Crystal & Space group & System & Theory & Remark & Formation energy from the elements [eV per atom] & experiment \\
\hline
Ta-Fe-Co compound Ta$_{4}$FeCo & I422, #97 & - & MS2 & doubtful: it includes the strain energy of another functional's geometry & -0.2 & - \\
Tl2BaSn2S4 & C2/m & - & r²SCAN+rVV10 & - & -0.9 & - \\
rubidium platinum phosphide (Rb$_{3}$PtP$_{2}$) & C2/c, #15 & - & r²SCAN+rVV10 & - & -0.5 & - \\
Ti-Mo-Al compound Ti$_{3}$MoAl$_{2}$ & Cmmm, #65 & - & GGA-PBEsol & - & -0.4 & - \\
ammonium tetrafluoroaluminate (NH$_{4}$AlF$_{4}$) & P4$_{2}$/mbc, #135 & - & r²SCAN+rVV10 & - & -2.2 & - \\
Sr-Ni-Sn compound SrNi$_{3}$Sn$_{2}$ & C2/m, #12 & - & r²SCAN & - & -0.3 & - \\
Ca3Co2Ga3 & C2/m & - & r²SCAN & - & -0.3 & - \\
lead monosulfide (PbS) & I4/mmm, #139 & - & TM & doubtful: it includes the strain energy of another functional's geometry & -0.6 & PbS (cubic, Fm-3m): formation enthalpy = -98.3 kJ/mol, or -0.509 eV/atom (298 K) \\
sodium gold fluoride (Na$_{6}$AuF$_{12}$) & P$\bar{1}$, #2 & - & r²SCAN & - & -2.2 & - \\
magnesium gallium oxide (MgGa$_{2}$O$_{4}$) & Cmcm, #63 & - & LDA & doubtful: it includes the strain energy of another functional's geometry & -2.4 & - \\
IrAu$_{3}$OF$_{4}$ & P$\bar{1}$, #2 & - & r²SCAN & - & -0.9 & - \\
osmium aluminum silicide (Os$_{3}$AlSi$_{2}$) & P4/mmm, #123 & - & r²SCAN & - & -0.4 & - \\
ScMg2Ag & F-43m & - & r²SCAN & - & -0.1 & - \\
Co-Pt-Mn compound Co$_{4}$PtMn$_{3}$ & R3m, #160 & - & MACE-MPA-0 (machine-learned potential) & - & 0.1 & - \\
Os$_{2}$Ca$_{2}$Ge$_{2}$C & C2/m, #12 & - & LDA & doubtful: it includes the strain energy of another functional's geometry & -0.4 & - \\
Zn2PtBr8 & C2/m & - & r²SCAN+rVV10 & - & -0.7 & - \\
Y$_{0.5}$Gd$_{0.5}$TiO$_{3}$ & Pnma, #62 & random solid solution & r²SCAN+U & - & -3.6 & - \\
Hf-In compound Hf$_{2}$In$_{3}$ & Fdd2, #43 & - & r²SCAN & - & -0.2 & - \\
Ni-Pd-Al compound Ni$_{4}$PdAl$_{3}$ & P4/mmm, #123 & - & BLYP & doubtful: it includes the strain energy of another functional's geometry & -0.5 & - \\
In$_{2}$CuGeO$_{6}$ & P2$_{1}$/c, #14 & - & r²SCAN+rVV10 & - & -1.6 & - \\
Sr7LaMnNb15O48 & P1 & - & r²SCAN & - & -3.1 & - \\
cesium copper bromide (CsCu$_{2}$Br$_{3}$) & Cmcm, #63 & - & SevenNet-0 (machine-learned potential) & - & -0.9 & - \\
VCs$_{2}$Br$_{4}$F$_{2}$ & C2/m, #12 & - & r²SCAN+U+rVV10 & - & -2.0 & - \\
K2Mo2O7 & P-1 & - & r²SCAN+D3 & - & -2.3 & - \\